a wurtzite LiBr(213̄0) slab was studied in r2SCAN, where its surface energy equals 0.21 J/m².
Within r2SCAN, a rhombohedral titanium platinum carbide Ti₃Pt₂C₂(0001) slab [No. 166] is found to have a surface energy of 1.03 J/m².
a tetragonal iridium silicide Ir₂Si(111) slab [No. 129] was studied in r2SCAN, where its surface energy equals 1.57 J/m².
Within r2SCAN, a monoclinic zirconium niobium carbide ZrNb₅C₄(001) slab [No. 12] is found to have a surface energy of 2.72 J/m².
The (100) surface of Sr3IrO6 [P21/c] was studied in r2SCAN (remark: perhaps lowered by a distortion), where its surface energy equals 1.08 J/m².
a rhombohedral niobium tin carbide Nb₉Sn₄C₆(0001) slab [No. 166] was studied in r²SCAN+rVV10, where its surface energy equals 0.45 J/m².
Within r2SCAN, the (112̄2) facet of hexagonal Ni₂NbGa intermetallic [No. 194] is found to have a surface energy of 2.49 J/m².
The (001) facet of tetragonal Sr₃Ca₄ intermetallic [No. 139] (15.1 Å thick) was studied in PBEsol, where its surface energy equals 0.40 J/m².
The (110) surface of CdIn2GeN4 [Pmn21] was studied in r2SCAN, where its surface energy equals 1.40 J/m².
The (100) surface of MgZrOsSn [F-43m] was studied in r2SCAN, where its surface energy equals 1.39 J/m².
a tetragonal ZrGeO₄(100) slab [No. 141] (outermost layer O, subsurface ZrGeO₂) was studied in r2SCAN, where its surface energy equals 0.97 J/m².
Within r2SCAN, a monoclinic Cu₂B₂SeS₃(301̄) slab [No. 5] (outermost layer S, subsurface Cu) is found to have a surface energy of 0.42 J/m².
an orthorhombic tungsten aluminum silicide W₂Al₃Si(131) slab [No. 20] was studied in r2SCAN, where its surface energy equals 2.15 J/m².
Within r2SCAN, the (0001) surface of SrRu2O6 [P-31m] (ending in half a plane of Sr over 3 O) is found to have a surface energy of 0.87 J/m².
Within r2SCAN, a monoclinic Ge₁₁C(100) slab [No. 5] (8.1 Å thick) is found to have a surface energy of 0.74 J/m².
an orthorhombic Dy₂Se₂S(100) slab [No. 62] was studied in r²SCAN+rVV10, where its surface energy equals 0.56 J/m².
The (0001) surface of V3MoO6 [R3] was studied in r²SCAN+rVV10, where its surface energy equals 1.93 J/m².
Within r2SCAN, the (101̄4) facet of hexagonal YZnSn intermetallic [No. 194] (outermost layer Zn, subsurface Sn) is found to have a surface energy of 1.04 J/m².
Within r2SCAN, a calcite-type GaBO₃(011̄2) slab [No. 167] (outermost layer a half layer of BO, subsurface O) is found to have a surface energy of 1.28 J/m².
Within r2SCAN, a hexagonal lanthanum rhodium platinum boride LaRh₃PtB(0001) slab [No. 191] is found to have a surface energy of 1.73 J/m².
a rhombohedral tantalum niobium tungsten carbide Ta₂NbWC₃(112̄0) slab [No. 160] (4.6 Å thick) was studied in vdW-DF-cx (remark: doubtful: it includes the strain energy of another functional's geometry), where its surface energy equals 3.63 J/m².
Within r²SCAN+rVV10, a tetragonal Hg₂SiTe₄(101) slab [No. 82] (remark: may be polar) is found to have a surface energy of 0.42 J/m².
Within r2SCAN, the (011) surface of SnGeS2 [Pmc21] is found to have a surface energy of 0.26 J/m².
Within r2SCAN, a tetragonal strontium protactinium oxide SrPa₂O₆(100) slab [No. 139] is found to have a surface energy of 1.21 J/m².